DFT results

ZrWN2 (P-6) by MACE-MPA-0 (machine-learned potential) -> cell volume 139.2 Å³, number of atoms in the cell 12
TaNb3C4 (Cmmm) by r²SCAN -> volume of the conventional unit cell 179.5 Å³, number of formula units Z 2
potassium phosphide (P63/mmc) by PET-OMat-S (machine-learned potential) -> cell volume V (8 atoms) 290.2 Å³
MoZn4In8Sn3Sb15Te (Pm) by r2SCAN+rVV10 -> unit cell volume 1044 Å³, number of atoms in the cell 32, volume per atom 32.64 Å³